DFT results

Compound	Space group	Method	Result
Be16BC7	P4/mmm	phonons alone in r²SCAN, at 300 K	conduction-electron mean free path at 300 K calculated with r2SCAN plus any correction for spin-orbit interaction 10.4 nm; ρph(300 K) 48.02 μΩ-cm
Hf4BN3	Pm-3m, cubic	the Boltzmann equation for a metal (on r²SCAN's electron-phonon coupling, with PBEsol's spin-orbit correction)	conduction-electron mean free path at 300 K calculated with r2SCAN plus any correction for spin-orbit interaction 6.3 nm; r2SCAN electron-phonon resistivity at 300 K, SOC-corrected where applicable 22.55 μΩ-cm; r2SCAN square-wire resistivity ρ (w = 8 nm, T = 300 K, any SOC correction included) 33.5 μΩ-cm; Drude momentum relaxation time of electrons at 300 K in r2SCAN, with any spin-orbit coupling correction included 6.8 fs; maximum-to-minimum directional resistivity ratio 1.00; phonon-limited resistivity along the most conductive direction at 300 K 22.55 μΩ-cm